Computed values

compound  symmetry  method  result
Ca1 Sc2 Si2  #59  r2SCAN  conventional cell volume (80 atoms) 1830 Å³; volume per atom 22.88 Å³
Li1 Na3 Se4 Sr2  #8  PET-MAD-S 1.6 (machine-learned potential)  conventional cell volume 534.0 Å³; number of formula units Z 2
Mg1 N2 Nb1  #166  r2SCAN  conventional cell volume (hexagonal axes, Z = 3) 125.2 Å³
Ca2Al2S5  Ima2  MS-B86bl  conventional cell volume 784.1 Å³; number of formula units Z 4